compound & space group & theory & result \\
\hline
BaMg9Ga2 & I41/amd & r²SCAN & states at the Fermi level per eV per atom of its element (Ba 5d) 0.95; states at the Fermi level per eV per atom of its element (Ga 4s) 0.10; states at the Fermi level per eV per atom of its element (Ga 4p) 0.33 \\
La8Pd5Pt & I-4 & r²SCAN & states at the Fermi level per eV per atom of its element (La 5d) 1.26; states at the Fermi level per eV per atom of its element (La 4f) 0.16; states at the Fermi level per eV per atom of its element (Pd 4d) 0.15; states at the Fermi level per eV per atom of its element (Pt 5d) 0.14 \\
Y2Cu2Ga & C2/c & r²SCAN & states at the Fermi level per eV per atom of its element (Y 4d) 0.71; states at the Fermi level per eV per atom of its element (Cu 3d) 0.079; states at the Fermi level per eV per atom of its element (Ga 4s) 0.029; states at the Fermi level per eV per atom of its element (Ga 4p) 0.35 \\
NiRh6Ir & P4/mmm & r²SCAN & states at the Fermi level per eV per atom of its element (Ni 3d) 1.10; states at the Fermi level per eV per atom of its element (Rh 4d) 1.00; states at the Fermi level per eV per atom of its element (Ir 5d) 0.92 \\
Co19Ge12 & P1 & r²SCAN & states at the Fermi level per eV per atom of its element (Co 3d) 0.62; states at the Fermi level per eV per atom of its element (Ge 4s) 0.023; states at the Fermi level per eV per atom of its element (Ge 4p) 0.16 \\
Pd14PtZn & Amm2 & r²SCAN & states at the Fermi level per eV per atom of its element (Pd 4d) 1.18; states at the Fermi level per eV per atom of its element (Pt 5d) 1.33; states at the Fermi level per eV per atom of its element (Zn 3d) 0.006 \\
Rh2TiIn & Fm-3m & r²SCAN & states at the Fermi level per eV per atom of its element (Rh 4d) 0.91; states at the Fermi level per eV per atom of its element (Ti 3d) 0.94; states at the Fermi level per eV per atom of its element (In 5s) 0.015; states at the Fermi level per eV per atom of its element (In 5p) 0.38 \\
CsCl-type TiCu & - & r²SCAN & states at the Fermi level per eV per atom of its element (Ti 3d) 0.54; states at the Fermi level per eV per atom of its element (Cu 3d) 0.085 \\